Calculated properties

We ran r²SCAN+rVV10 on melt-quenched amorphous 65.3In2O3–34.7MgO (mol%) (remark: a learned potential made the glass) and found that its vibrational entropy at 300 K is 2.57 k_B per atom and its zero-point energy is 61.6 meV/atom.
When melt-quenched amorphous Si0.39Y0.36Al0.25O1.233N0.308 is calculated with r²SCAN+rVV10 (remark: a learned potential made the glass), the vibrational entropy at 300 K is 1.91 k_B per atom and the zero-point energy is 86.8 meV/atom.
We ran r²SCAN+rVV10 on melt-quenched amorphous C50H50 (ρ = 1.738 g/cm³) (remark: a learned potential made the glass) and found that its vibrational entropy at 300 K is 0.634 k_B per atom and its zero-point energy is 240 meV/atom.
We ran r²SCAN+rVV10 on amorphous Si68B22Mg10 oxynitride with 67% N (remark: a learned potential made the glass) and found that its vibrational entropy at 300 K is 1.31 k_B per atom and its zero-point energy is 113 meV/atom.
When a-Fe56B24Ti20 is calculated with DFT-r2SCAN (remark: a learned potential made the glass), the vibrational entropy at 300 K is 2.87 k_B per atom and the zero-point energy is 51.9 meV/atom.
We ran r²SCAN+rVV10 on melt-quenched amorphous 34.4Al2O3–18.3Y2O3–29SiO2–18.3HfO2 (mol%) (remark: a learned potential made the glass) and found that its vibrational entropy at 300 K is 1.94 k_B per atom and its zero-point energy is 83.7 meV/atom.
When amorphous In68Mg18Al14 oxide is calculated with r²SCAN+rVV10 (remark: a learned potential made the glass), the vibrational entropy at 300 K is 2.44 k_B per atom and the zero-point energy is 66.0 meV/atom.
We ran r²SCAN+rVV10 on amorphous Si10Te90 (remark: a learned potential made the glass) and found that its vibrational entropy at 300 K is 5.92 k_B per atom and its zero-point energy is 20.3 meV/atom.
We ran r²SCAN+rVV10 on melt-quenched amorphous Si0.87Ba0.13O0.66N0.807 (remark: a learned potential made the glass) and found that its vibrational entropy at 300 K is 1.64 k_B per atom and its zero-point energy is 102 meV/atom.
When amorphous In13Ge10Se61Te16 is calculated with r²SCAN+rVV10 (remark: a learned potential made the glass), the vibrational entropy at 300 K is 5.23 k_B per atom and the zero-point energy is 24.0 meV/atom.
When melt-quenched amorphous 41.8La2O3–44HfO2–7.1PbO–7.1TeO2 (mol%) is calculated with r²SCAN+rVV10 (remark: a learned potential made the glass), the vibrational entropy at 300 K is 3.01 k_B per atom and the zero-point energy is 54.4 meV/atom.
We ran r²SCAN+rVV10 on amorphous C72B28 at 2.901 g/cm³ (remark: a learned potential made the glass) and found that its vibrational entropy at 300 K is 0.603 k_B per atom and its zero-point energy is 153 meV/atom.
We ran r²SCAN+rVV10 on melt-quenched amorphous 29.7Y2O3–31.9SiO2–15.2Lu2O3–23.2HfO2 (mol%) (remark: a learned potential made the glass) and found that its vibrational entropy at 300 K is 2.41 k_B per atom and its zero-point energy is 71.0 meV/atom.
When melt-quenched amorphous 73Ta2O5–27Al2O3 (mol%) is calculated with r²SCAN+rVV10 (remark: a learned potential made the glass), the vibrational entropy at 300 K is 2.29 k_B per atom and the zero-point energy is 76.2 meV/atom.
We ran r²SCAN+rVV10 on melt-quenched amorphous C29N25H23Si23 (ρ = 2.001 g/cm³) (remark: a learned potential made the glass) and found that its vibrational entropy at 300 K is 1.141 k_B per atom and its zero-point energy is 160 meV/atom.
When a-Fe70P18Si7B5 is calculated with DFT-r2SCAN (remark: a learned potential made the glass), the vibrational entropy at 300 K is 3.21 k_B per atom and the zero-point energy is 44.1 meV/atom.